DFT results

Li8SnPbO8 in Amm2, on the lattice of Li8SnGeO8 by PBEsol -> hole effective mass mh* harmonically averaged over directions 1.185 m_0
tetragonal Y3ScPd12 in P4/mmm by r2SCAN -> volume 17 A^3/atom